Q: What does r²SCAN+U+rVV10 give for Fr2MnI5 [I4mm]?
A: The effective DOS Nv (T = 300 K) is 1.6e+20 cm⁻³, the energy separation to the next valence band of the same spin is 0.00 eV and the energy distance to the opposite-spin VBM is 0.13 eV.

Q: What does r2SCAN give for PuClF2 [Cmcm]?
A: The effective DOS Nv (T = 300 K) is 1.5e+21 cm⁻³, the energy separation to the next valence band of the same spin is 0.00 eV and the energy distance to the opposite-spin VBM is 2.70 eV.

Task: estimate the r2SCAN result for Cs2NiFe(CN)6 [Fm-3m].
Answer: effective DOS Nv (T = 300 K) 1.3e+21 cm⁻³, energy separation to the next valence band of the same spin 0.00 eV and energy distance to the opposite-spin VBM 0.02 eV

Q: What does r²SCAN+U give for CaAg2CoF6 [P21/c]?
A: The effective DOS Nv (T = 300 K) is 2.3e+21 cm⁻³, the energy separation to the next valence band of the same spin is 0.00 eV and the energy distance to the opposite-spin VBM is 0.36 eV.

Task: estimate the r²SCAN+U+rVV10 result for Cs₆Fe₃Br₁₄ [P1].
Answer: effective DOS Nv (T = 300 K) 4.2e+20 cm⁻³, energy separation to the next valence band of the same spin 0.71 eV and energy distance to the opposite-spin VBM 0.79 eV

Task: estimate the r²SCAN+rVV10 result for HgP [R-3m].
Answer: effective DOS Nv (T = 300 K) 2.7e+19 cm⁻³ and splitting of the top two valence bands 0.61 eV

Task: estimate the r²SCAN+U result for Na₂MgMnF₆ [P2₁/c].
Answer: effective DOS Nv (T = 300 K) 1.6e+21 cm⁻³ and energy separation to the next valence band of the same spin 0.00 eV

Q: What does r²SCAN+U give for MnRhGeO₆ [P4₂nm]?
A: The effective DOS Nv (T = 300 K) is 3.3e+20 cm⁻³, the energy separation to the next valence band of the same spin is 0.00 eV and the energy distance to the opposite-spin VBM is 0.30 eV.

Q: What does r²SCAN+U give for InMoO₄ [P2₁/c]?
A: The effective DOS Nv (T = 300 K) is 2.6e+20 cm⁻³, the energy separation to the next valence band of the same spin is 0.00 eV and the energy distance to the opposite-spin VBM is 1.49 eV.

Q: What does r²SCAN+U+rVV10 give for RbCo₂RhCl₈ [R3̄]?
A: The effective DOS Nv (T = 300 K) is 9e+20 cm⁻³, the energy separation to the next valence band of the same spin is 0.01 eV and the energy distance to the opposite-spin VBM is 0.00 eV.

Task: estimate the r²SCAN+U+rVV10 result for MoH₂Br₆ [P1̄].
Answer: effective DOS Nv (T = 300 K) 5.8e+19 cm⁻³, energy separation to the next valence band of the same spin 0.51 eV and energy distance to the opposite-spin VBM 0.62 eV

Q: What does r2SCAN give for CeCuSe₂ [P2₁/c]?
A: The effective DOS Nv (T = 300 K) is 1e+20 cm⁻³, the energy separation to the next valence band of the same spin is 0.00 eV and the energy distance to the opposite-spin VBM is 0.49 eV.

Q: What does r2SCAN give for K4SrPu3O12 [Im-3m]?
A: The effective DOS Nv (T = 300 K) is 3.6e+19 cm⁻³, the energy separation to the next valence band of the same spin is 0.26 eV and the energy distance to the opposite-spin VBM is 1.29 eV.